Calculated properties

r²SCAN run on NbIr (No. 11) finished: average QTAIM charge of Nb = 1.30 e, average QTAIM charge of Ir = -1.30 e
r²SCAN+D4 run on Zn6S5Te (No. 8) finished: cell volume per atom = 20.7 Å³ per atom